monoclinic Al7GaN8 [Cm]; hybrid DFT (HSE06); total spin moment per formula unit 0.00 μB
orthorhombic C2MoW [Pmm2]; DFT (r2SCAN); net moment per formula unit 0.00 μB
orthorhombic S2SeY2 [Pnma]; DFT (r2SCAN); total spin moment 0.00 μB/formula unit
orthorhombic IrO5Ra2 [Pnma]; r2SCAN+rVV10; net moment 0.00 μB/formula unit